Formula; Space group; Case; Functional; Result
BaAu2P4; #70; at 300 K; r2SCAN; "median phonon group velocity (heat-carrying modes, κ_max direction) 1.6 km s⁻¹; median relaxation time τ of the heat carriers in the direction of maximum thermal conductivity 4.7 ps"
CaPtIrO6; P-31c; at 600 K; r2SCAN; "median phonon group velocity (heat-carrying modes, minimum-κ direction) 1.3 km s⁻¹; median relaxation time τ of the heat carriers in the most thermally resistive direction 7.8 ps"